CaNiZnGe2 (I-4m2) | r2SCAN | interband ε2 at 0.5 eV: 34 | interband ε2 at 0.75 eV: 27 | interband ε2 at 1 eV: 17 | interband ε2 at 1.25 eV: 11 | interband ε2 at 1.5 eV: 8.0 | interband ε2 at 2 eV: 11
ordered Zr0.5Ti0.5Al3 (P4/nmm), superlattice with 2/2 periodicity | PET-OMat-S (machine-learned potential) | compression modulus: 102 GPa
Cu2HgGeSe2S2 (C2) | r2SCAN | number of 4p electrons per germanium atom in filled states: 2.2 | number of 4p electrons per selenium atom in filled states: 4.7 | occupied Se 4p band center relative to the valence band maximum: -3.65 eV | number of 3p electrons per sulfur atom in filled states: 4.8 | occupied S 3p band center relative to the valence band maximum: -4.21 eV
AlAgTe2 (Pmn2_1), biaxially strained by +0.8% in the (100) plane | r2SCAN | theoretical energy gap: 0.3 eV [measured: unstrained AlAgTe2 (chalcopyrite, I-42d): band gap 2.2 eV]
ordered Ga0.125Al0.875N (P3m1) | r2SCAN | lowest zone-center optical phonon frequency (negative if imaginary): 86.58 cm⁻¹ | mean κ_lat (T = 300 K): 161.1 W/mK | κ_lat ⊥ c at 300 K: 206.7 W/mK | lattice contribution to the c-axis thermal conductivity at 300 K: 69.85 W/mK | direction-averaged lattice contribution to the thermal conductivity at 300 K with every element isotopically pure: 164.8 W/mK
Fe9Si (I4_1/a), double counting: fixed, bands: pbesol, kelvin: 600 | PBEsol+DMFT at 600 K with a fixed double counting, paramagnetic | paramagnetic DMFT band gap: 0.0 eV | largest screened local moment along one axis from paramagnetic DMFT: 2.07 μB | max. local √⟨m_z²⟩ (DMFT): 2.47 μB
Sn2SeS3 (Cm) | r2SCAN+rVV10 shifted to the HSE06 gap | principal refractive index at 589 nm (axis close to the bc-plane normal): 3.00 | n (λ = 589 nm, E at 9° to c): 3.06 | real part of the refractive index for E ∥ b at 589 nm: 3.08
SrZn2Sn2 (C2/m) | r2SCAN | stiffness matrix element C46: -5.2 GPa
KH2PO2 (C2/c) | r2SCAN | theoretical minimum direct band gap: 5.71 eV
VTlBa2O6 (I4/m) | HSE06 (remark: doubtful) | theoretical energy gap: 2.6 eV
LaHICl (P63mc) | r2SCAN+rVV10 | maximum phonon frequency: 1081 cm⁻¹ | highest LO phonon frequency at Γ: 1081 cm⁻¹ | mean phonon frequency: 323 cm⁻¹ | first-moment Debye temperature: 621 K | width of the widest forbidden frequency range between phonon bands: 500 cm⁻¹ | zero-point energy: 60.2 meV per atom
ordered In0.5Al0.5O (R-3m) | r2SCAN | ΔHf: -2.4 eV atom⁻¹
Ru3MnSi6 (P-4c2) | r2SCAN | highest magnetic moment on any atom: 1.75 μB | μ_0M_s: 0.00 T | energy change from FM to the most stable non-FM ordering: -23 meV per magnetic atom
C14H21NO (P2_1) | HSE06 | theoretical energy gap: 3.8 eV
VHfSc2O (P4/mmm) | AM05 (remark: not the ground state) | electronic DOS in a window of about ±0.2 eV centered on the Fermi energy: 0.940 states/eV per atom | spin polarisation of the electronic states near the Fermi level: -23.69 % | highest spin magnetic moment among all atomic sites: 1.028 μB
Al2Ni9Hf (P4/mmm) | r2SCAN | first-neighbor distance r(Ni–Al): 2.48 Å | shortest Ni–Ni bond length: 2.48 Å | first-neighbor distance r(Hf–Ni): 2.55 Å
Ga2Co3Ge2 (Immm) | r2SCAN | ⟨ε2^inter⟩ (800–2500 nm): 16
Sc6SiP2Se3 (C2/m) | r2SCAN | ⟨ε2^inter⟩ (800–2500 nm): 4.4
LiInF2 (I4/mcm), gap: HSE06, wavelength: 589, thickness: 500 | r2SCAN+rVV10 | theoretical Kane energy EP of the lowest direct interband transition: 7.88 eV
CuGaSiSe4 (I-4) | r2SCAN | ΔHf: -0.5 eV atom⁻¹
In(TeO3)F (P21/c) | r2SCAN+rVV10 | hole density-of-states effective mass: 5.4 m_0 | effective DOS Nv (T = 300 K): 3.1e+20 cm⁻³ | energy spacing of the two uppermost valence bands: 0.00 eV
NbFeAl2 (P4/mmm) | r2SCAN | ratio of absorption cross-section to particle volume for a small sphere suspended in water at wavelengths of 400 to 700 nm: 13 μm²/μm³ | ratio of absorption cross-section to particle volume for a small sphere suspended in water at wavelengths of 700 to 1350 nm: 5.9 μm²/μm³
TiMgN2 (Pnma) | HSE06+SOC | ratio of a-axis electrical conductivity to relaxation time at 900 K without doping: 0.00011 ×10¹⁸ per Ω m s | intrinsic electrical conductivity in the b direction divided by the relaxation time at 900 K: 0.00042 ×10¹⁸ per Ω m s | intrinsic c-axis conductivity normalised by the relaxation time τ at 900 K: 9.8e-05 ×10¹⁸ per Ω m s
TaGe2 (Pnma) | MACE-MPA-0 (machine-learned potential) | ΔHf: -0.2 eV atom⁻¹
CuTl2Br4 (P4/mmm) | r2SCAN+rVV10 | spacing between the uppermost valence band and the next one of like spin: 0.17 eV
Hf3Ir6Si5 (Pmmn) | r2SCAN | Fermi-level DOS projected onto Hf 5d orbitals (per eV per Hf atom): 0.36 | Fermi-level DOS projected onto Ir 5d orbitals (per eV per Ir atom): 0.23 | Fermi-level DOS projected onto Si 3p orbitals (per eV per Si atom): 0.13
rock-salt ErSb, conduction-band electrons | HSE06 | Seebeck coefficient S at T = 300 K and doping concentration 1e+18 cm⁻³: -5 μV K⁻¹ | Seebeck coefficient S at T = 300 K and doping concentration 1e+19 cm⁻³: -5 μV K⁻¹ | Seebeck coefficient S at T = 300 K and doping concentration 1e+20 cm⁻³: -5 μV K⁻¹ | Seebeck coefficient S at T = 300 K and doping concentration 1e+21 cm⁻³: -8 μV K⁻¹
Hf2CN4 (P-3m1), Li interstitial, equilibrated with the crystal's decomposition phases | r2SCAN with HSE06 band edges (remark: further charges may be stable) | energy of formation for net charge +1 with the electron chemical potential at the VBM: -0.21 eV
Al3AuSc2 (P3m1), keeping the Sc2AuGa3 lattice | PBEsol | electronic DOS in a window of about ±0.2 eV centered on the Fermi energy: 0.447 states/eV per atom
BaAuNaTeSe (P2) | PBEsol | lowest zone-center optical phonon frequency (negative if imaginary): 35.04 cm⁻¹ | ⟨ε∞⟩: 6.288 | directionally averaged long-wavelength refractive index: 2.508
Pd2Ni4V (P1) | r2SCAN | theoretical energy gap: 0.0 eV
Sr3Al2Sn2 (Immm), electrons | HSE06+SOC | Seebeck coefficient S at T = 600 K and doping concentration 1e+18 cm⁻³: -4 μV K⁻¹ | Seebeck coefficient S at T = 600 K and doping concentration 1e+19 cm⁻³: -4 μV K⁻¹ | Seebeck coefficient S at T = 600 K and doping concentration 1e+20 cm⁻³: -4 μV K⁻¹ | Seebeck coefficient S at T = 600 K and doping concentration 1e+21 cm⁻³: -1 μV K⁻¹